Computed values

We ran r2SCAN+rVV10 on AlSiTe (R-3m) (at a temperature of 300 K) and found that its grain-interior phonon thermal conductivity parallel to a at 100 nm grain size is 15 W/mK, its lattice contribution to the thermal conductivity along b within one grain of size 100 nm is 15 W/mK and its lattice contribution to the thermal conductivity along c within one grain of size 100 nm is 0.91 W/mK.

When SnInCuSe4 (I-4) (at a temperature of 600 K) is calculated with r2SCAN+rVV10, the grain-interior phonon thermal conductivity parallel to a at 100 nm grain size is 1.1 W/mK, the lattice contribution to the thermal conductivity along b within one grain of size 100 nm is 1.1 W/mK and the lattice contribution to the thermal conductivity along c within one grain of size 100 nm is 1.5 W/mK.